| compound | space group | system | method | remark | result |
|---|---|---|---|---|---|
| CdZn3Se4 | P-43m | Zn migration by the vacancy mechanism, charge: 2, path: the easiest | HSE06 on a learned potential's paths | - | migration barrier 1.29 eV |
| monoclinic HfO$_2$ | - | interstitial vanadium diffusion, charge state +2, unpaired electrons: 3 | RPA+ on HSE06's orbitals | this method missed its lab check | migration barrier (along [1 0 1]) 2.83 eV |
| rocksalt MgO | - | Li$_{\mathrm{i}}$ migration, charge state +1 | CCSD(T) embedded in RPA+ | this method missed its lab check | migration barrier (in all three dimensions) 1.45 eV |
| diamond-cubic C | - | Fe$_{\mathrm{i}}$ migration, charge state +1, unpaired electrons: 1 | RPA+ on r²SCAN's orbitals | - | migration barrier (in all three dimensions) 1.26 eV |